Calculated properties

compound, space group, functional, result
Cu12Hg5CdIn11BS30, P1, r²SCANh, total spin moment 0.00 μB per formula unit
Sr₂LuPaO₆, "P2₁/c, #14", DFT-r2SCAN, total magnetic moment per formula unit 0.00 μB